Simulation summary

At the r2SCAN+U level, Sr3Fe2RuO9 (space group P4/mmm, tetragonal) shows a mean Bader basin volume (Sr) of 15.6 Å³, a mean Bader basin volume (Fe) of 7.0 Å³, a mean Bader basin volume (Ru) of 9.4 Å³ and a mean Bader basin volume (O) of 12.1 Å³.

At the r2SCAN+U level, FeInF6 (space group P-31c) shows a mean Bader charge (Fe) of 2.18 e, a mean Bader charge (In) of 2.25 e and a mean Bader charge (F) of -0.74 e.

According to r²SCAN, TiBi (space group P6_3/mmc, hexagonal) (remark: The state that began with all its spins parallel has lost its moments, and lies 12 meV per spin above this order in r2SCAN, which is far less than parallel spins do in the model. So its spins don't follow the model, and none of these values can be relied on) has a mean field temperature of 142 K, a Curie Weiss temperature of -120 K and a magnon bandwidth of 179 meV.

According to r²SCAN, γ′-Fe4N (space group Pm-3m, cubic) has a mean phonon frequency (Fe) of 198 cm-1 and a mean phonon frequency (N) of 613 cm-1.

According to r²SCAN, a 2D sheet of Ge3Te4 (space group R-3m, rhombohedral) (1 monolayer) (remark: doubtful) has a work function of 4.88 eV.

At the r2SCAN+rVV10 level, Bi2Po3 (space group R-3m, rhombohedral) shows a volume of 36.8 Å³/atom.

At the r2SCAN+rVV10 level, Rb2SnTe2Se (space group P-1, triclinic) shows a formation energy of -0.91 eV/atom.

At the r²SCAN level, LaCoAl5 (space group P4/mmm, tetragonal) (at 4.5 GPa) shows a lowest optical phonon at the zone centre (negative if imaginary) of 152.5 cm⁻¹.

According to r²SCAN, Ag2GaAlO4 (space group I-4, tetragonal) has an elastic constant (C16) of -1.4 GPa.

According to GGA-PBEsol, Sr3Hg2 (space group P4/mbm, tetragonal) has a formation energy of -0.47 eV/atom.

According to r²SCAN, LiBiF6 (space group R-3, rhombohedral) has a hole mass (in the ab plane) of 11 m_e and a hole mass (along c) of 16 m_e.

According to r2SCAN+rVV10, La4BiSbTe2 (space group P2/m, monoclinic) has an interband ε2 (3 eV) of 8.9 and an interband ε2 (5 eV) of 9.7.

At the r²SCAN level, FePd6Ni2 (space group Fmmm, orthorhombic) (under biaxial strain of +2.4% in the (001) plane) shows a calculated band gap of 0.00 eV.

At the r2SCAN+rVV10 level, Rb2LiPuBr6 (space group P21/c) shows a sizes of spin moments (with spin-orbit coupling, Pu) of 4.63 μB and a net spin moment (with spin-orbit coupling) of 4.86 μB per formula unit.

At the r²SCAN level, Mg6AuIn (space group P4/mmm, tetragonal) shows a calculated band gap with spin-orbit coupling of 0.00 eV.

At the r²SCAN level, Y2BC (space group C2/m, monoclinic) (spin-orbit: if heavy) shows a logarithmic mean energy of the phonons that couple in r2SCAN, with any correction for spin-orbit coupling of 28.5 meV and a product of λ and the phonons' mean square energy in r2SCAN, with any correction for spin-orbit coupling of 593 meV².

At the r²SCAN level, Nb6C5N (space group P-31m, trigonal) (under biaxial strain of -1.5% in the (0001) plane) shows a lattice constant a of 5.276 Å, a lattice constant c of 5.419 Å, a density of 8.027 g/cm³, a mean distance to the nearest neighbour of 2.214 Å, a shortest distance from C to its first shell of neighbours of 2.207 Å and a longest distance from C to its first shell of neighbours of 2.231 Å.

According to r2SCAN+rVV10, In3TeSe3 (space group R-3) has a states at the Fermi level per eV per atom of its element (In 5s) of 0.16, a states at the Fermi level per eV per atom of its element (In 5p) of 0.093, a states at the Fermi level per eV per atom of its element (Te 5s) of 0.012, a states at the Fermi level per eV per atom of its element (Te 5p) of 0.13 and a states at the Fermi level per eV per atom of its element (Se 4p) of 0.14.

According to r2SCAN+rVV10, C12H32CuLi2O18 (space group P1, triclinic) has a site moments (Cu) of 0.65 μB.

According to r2SCAN with HSE06 band edges, a germanium self-interstitial (Ge_{i}) in ordered Sn0.5Ge0.5O2 (space group Cmmm, orthorhombic) (growth conditions giving the lowest defect formation energy) (remark: further charges may be stable) has a formation energy with Fermi level in mid gap of 0.48 eV.

According to r²SCAN, Cu2CoSnSe4 (space group I-4) has a field gradient Vzz (Se) of 24.7 ×10²¹ V/m² and a field gradient's asymmetry (Se) of 0.08.

According to r²SCAN, CaAs2Se4 (space group P41212) has a density of 4.10 g/cm³, an energy above competing phases of 86 meV/atom and a cohesive energy of 3.24 eV/atom.

According to r²SCAN, AgScF4 (space group P2_1/c, monoclinic) has a mean on site force constant (Ag) of 60 N/m, a mean on site force constant (Sc) of 303 N/m and a mean on site force constant (F) of 102 N/m.

At the r2SCAN+rVV10 level, demicheleite-(Br) (BiSBr) shows an elastic constant (C44) of 20.4 GPa, an elastic constant (C55) of 14.2 GPa and an elastic constant (C66) of 8.9 GPa.

At the r²SCAN level, the (211) surface of Tl2SnGeTe4 (space group I-42m) shows a surface energy of 0.16 J/m2.

According to r²SCAN, Sr3Ta4O12 (110) (space group Im-3, cubic) (outermost layer O (out of 4 O), subsurface SrTa2O2, 4 O and Sr2Ta2O2) has a work function of 2.95 eV.

According to r2SCAN+U with independent particles and HSE06's gap, NiMn2O4 (space group P4122) (gap: HSE06, wavelength: 589, thickness: 500) has a spread of the onset of absorption between polarisations of 0.00 eV, an absorption coefficient at 589 nm of 0.00 per μm, a limiting solar efficiency of a film 500 nm thick of 14.6 % and an electronic permittivity by independent particles of 6.15.

According to r2SCAN+rVV10, a Ti3C2Cl2 contact to 1L WSi2N4 has a unrelaxed work of separation of 0.292 J/m², a spacing of 3.26 Å, a work function of the contact of 4.75 eV and a change of vacuum level on adding the sheet of -0.0184 eV.

At the r2SCAN+U level, monoclinic wolframite-type CuWO4 (space group P2/c, monoclinic) shows a formation energy of -1.73 eV/atom. Experimentally, CuWO4 (P-1) has a formation enthalpy of -1105 kJ/mol (298 K).

According to PET-OMAD-S (machine-learned potential), Na2CdBr4 (space group Cmmm, orthorhombic) has a volume of 29.2 Å³/atom.

At the HSE level, BaYLiTe3 (space group P2_1/m, monoclinic) (fixed BaYLiSe3 cell) shows an electron effective mass of 0.34 m_e.

At the r²SCAN level, NaMoO2 (space group P-1, triclinic) (temperature: 300) shows a lattice thermal conductivity in its best direction at 300 K by the Boltzmann equation in r2SCAN of 13.32 W/(m K), a mean lattice thermal conductivity with one isotope of each element at 300 K by the Boltzmann equation in r2SCAN of 10.73 W/(m K), a share of the heat-carrying phonons' scattering that is by four-phonon collisions at 300 K by the Boltzmann equation in r2SCAN of 11.3 %, a free path beyond which half of the heat is carried at 300 K by the Boltzmann equation in r2SCAN of 39.2 nm, a lattice thermal conductivity along a at 300 K by the Boltzmann equation in r2SCAN of 13.28 W/(m K) and a lattice thermal conductivity along b at 300 K by the Boltzmann equation in r2SCAN of 12.15 W/(m K).